Calculated properties

Calculations on Cd2Mg2S3Se [R3m] with PET-OMat-S+D3(BJ) (machine-learned potential) yield a lowest optical-branch frequency at the BZ center (negative for an imaginary mode) of 33.97 1/cm. With r²SCAN, we obtain for Cu3Ga [Imm2] a Ga-site Vzz of 2.76 ×10²¹ V/m², an asymmetry parameter η of the Ga EFG tensor of 0.08, a size of the Ga NMR quadrupolar coupling CQ of 11.4 MHz and a highest-frequency Ga NQR line of 5.71 MHz. Calculations on CuCr4VSe8 [F-43m] with r²SCAN and HSE06 yield an ωLO,max of 301 1/cm. Calculations on CaAgSb [Pnma] (evaluated at temperature T = 300 K) with r²SCAN yield a phonon frequency below which 50% of the heat is carried of 29 1/cm and a phonon frequency below which 90% of the heat is carried of 161 1/cm. Calculations on the interface of AlAs1−xSbx (x = 0.5) with InxGa1−xAs (x = 0.5), coherently strained to (001)-oriented AlAs0.5Sb0.5 with HSE06+SOC yield a conduction band offset (In0.5Ga0.5As relative to AlAs0.5Sb0.5) of -0.871 eV, a valence band offset (AlAs0.5Sb0.5 relative to In0.5Ga0.5As) of -0.100 eV, a calculated bandgap of AlAs0.5Sb0.5 of 1.565 eV and a calculated bandgap of In0.5Ga0.5As of 0.595 eV. Calculations on WNiB [Pnma] with r²SCAN yield a K0 of 336 GPa. Calculations on the Ag_i defect in delafossite silver indium oxide with r²SCAN with HSE06 band edges yield a charge-state transition level (1+/0) referenced to the VBM of 1.56 eV and a charge-state transition level (1+/0) under the CBM of 0.06 eV. Calculations on Pb5CdS6 [P-3m1] (at p = 2 GPa) with HSE yield a calculated minimum direct band gap of 0.924 eV. With r²SCAN, we obtain for Y6CrGe [Amm2] a total magnetic moment per atom of 0.00 μ_B/atom. Calculations on the Au2GaGe3As(001) surface [Pmma] (sites: 1) with RPA, on RPBE's structures yield a RPA adsorption energy of OH of 1.10 eV. Calculations on Na2MnGe2Se6 [I4/mcm] (at 300 K) with r²SCAN+rVV10 yield a phonon frequency below which 50% of the heat is carried of 27 1/cm and a phonon frequency below which 90% of the heat is carried of 106 1/cm. Calculations on Li2FeBr4 [Cmmm] with r²SCAN+U yield a K0 of 23 GPa. With r²SCAN, we obtain for Pd4Cu5Au [P4/mmm] a density of states at the Fermi energy of 0.28 per eV per atom. Calculations on LaSc2Au4Zn [R-3m] with r²SCAN yield a CIELAB lightness L* of 77, an a* of 5, a CIELAB yellow-blue coordinate b* of 6 and a C*ab of 8. Calculations on InGa5B2P8 [R3m] (same cell size and shape as InGa5B2As8) with MACE-MPA-0 (machine-learned potential) yield a lowest optical-branch frequency at the BZ center (negative for an imaginary mode) of 34.20 1/cm. Calculations on Si vacancy in Sr3Ta6Si4O26 [P-62m] (in the growth that favours it most) with r²SCAN with HSE06 band edges yield a formation energy at the VBM for charge state +3 of 0.92 eV, a formation energy at the VBM for charge state +2 of 2.49 eV, a formation energy at the VBM for charge state +1 of 4.29 eV, a formation energy at the VBM for charge state 0 of 6.08 eV and a formation energy at the VBM for charge state -1 of 8.39 eV.